formula	symmetry	system	method	remark	top zone-centre optical mode [cm⁻¹]
Lu4Zr3O12	P-1	-	r2SCAN meta-GGA	without LO-TO splitting	724
Hf2Ge	I4/mcm	+1% uniaxial strain along [110], other dimensions held	DFT (PBEsol)	without LO-TO splitting	256